BaCdSbH (P4/nmm) was studied in r2SCAN+rVV10, where its lowest phonon frequency among zone-center optical and cell-doubling modes (dispersion-corrected r2SCAN) equals 31 cm-1.